DFT results

- Ta$_5$W$_2$(10$\bar{1}$4) surface (space group R$\bar{3}$m, no. 166): r2SCAN vacuum work function 4.09 eV
- CaMgYZn(110) surface (space group F$\bar{4}$3m, no. 216), t$_{film}$ = 10.4 Å: HSE06 vacuum work function 3.45 eV
- CaBe2Ge2-type HoIr$_2$Si$_2$(001) surface, Si-terminated, with 2 Ir beneath: r2SCAN vacuum work function 5.06 eV
- CaPtP(001) surface (space group P2$_1$3, no. 198), t$_{film}$ = 9.3 Å: HSE06 vacuum work function 3.95 eV
- ScIr$_2$Ga(001) surface (space group P4/mmm, no. 123), terminated by a half layer of ScGa, with 2 Ir beneath: r2SCAN vacuum work function 3.03 eV
- Cu2 Ge2 Sm1 (0 0 1) surface (space group I4/mmm), outermost layer Ge, subsurface 2 Cu: r2SCAN vacuum work function 4.77 eV
- Mn$_3$FeCo$_4$(100) surface (space group P4/mmm, no. 123), Mn$_3$Fe-terminated, with 4 Co beneath: r2SCAN vacuum work function 3.85 eV
- Ca2Zn3Si (space group Fmmm), (001) surface, ending in 2 Zn over ZnSi: r2SCAN vacuum work function 3.72 eV
- half-Heusler MnAuSb(111) surface, Mn-terminated, with Au beneath: r2SCAN vacuum work function 3.94 eV
- Ti2CoIn (space group C2/m), (100) surface, 12.3 Å film: HSE06 vacuum work function 2.96 eV
- In5Bi3 (space group I4/mcm), (103) surface: r²SCAN+rVV10 vacuum work function 4.22 eV
- ZrZnGa$_2$(111) surface (space group P4$_2$/mmc, no. 131): r2SCAN vacuum work function 4.14 eV
- La$_2$Ni$_2$Zn$_3$Al(001) surface (space group Cm, no. 8), terminated by a half layer of Zn, with LaNi beneath: r2SCAN vacuum work function 3.46 eV
- Ni$_7$PdSi$_8$(02$\bar{1}$) surface (space group P$\bar{1}$, no. 2), NM calculation: PBEsol vacuum work function 4.92 eV
- Dy$_2$Co$_7$B$_3$(10$\bar{1}$1) surface (space group P6/mmm, no. 191), terminated by B (out of CoB), with 3 Co beneath: r2SCAN vacuum work function 3.98 eV
- Sc$_5$Pt$_4$Ga(110) surface (space group P4/mmm, no. 123), t$_{film}$ = 9.3 Å: HSE06 vacuum work function 3.82 eV
- PbTe$_3$(001) surface (space group P4/mmm, no. 123), terminated by a half layer of PbTe, with 2 Te beneath: r²SCAN+rVV10 vacuum work function 4.58 eV
- Pd5Sn (space group Cmmm), (100) surface, 8.0 Å film: r²SCAN+SOC vacuum work function 4.82 eV
- Ta$_3$VP$_4$(10$\bar{1}$0) surface (space group P6$_3$/mmc, no. 194): r2SCAN vacuum work function 4.72 eV
- A15 Nb$_3$In(110) surface, In-terminated, with Nb beneath: r2SCAN vacuum work function 4.53 eV
- HfNiAu(101) surface (space group Pnma, no. 62), NM calculation: r2SCAN vacuum work function 4.40 eV
- TiGe2 (space group P6222), (11-21) surface: r2SCAN vacuum work function 4.20 eV
- CaLa5Y6 (space group C2/m), (110) surface, ending in Y over La, Y and La: r2SCAN vacuum work function 2.89 eV
- Hf4MoPd (space group P4/mmm), (110) surface, 7.0 Å film: HSE06 vacuum work function 4.21 eV
- HfCuSiAs(103) surface (space group P4/nmm, no. 129): r2SCAN vacuum work function 4.33 eV
- YZrSb(001) surface (space group I4/mmm, no. 139): r2SCAN vacuum work function 2.41 eV
- CaF2-type cobalt disilicide(100) surface, terminated by a half layer of Co, with 2 Si beneath: r2SCAN vacuum work function 4.11 eV; vs measured: CoSi2 (Fm-3m): work function 4.62 eV (polycrystal)
- Ba6O5F (space group C2/m), (010) surface, 11.6 Å film: optB88-vdW vacuum work function 0.42 eV
- LaCoIn$_5$(001) surface (space group P4/mmm, no. 123), terminated by 2 In, with Co beneath: r2SCAN vacuum work function 4.17 eV
- Sr$_3$Zn$_3$Ga(010) surface (space group P$\bar{1}$, no. 2), t$_{film}$ = 11.1 Å: PBEsol vacuum work function 2.41 eV
- Ti4CrCuGe5 (space group I222), (110) surface: r2SCAN vacuum work function 4.93 eV
- NbO (niobium(II) oxide) (space group Pm$\bar{3}$m, no. 221), (310)-oriented surface: r2SCAN vacuum work function 3.33 eV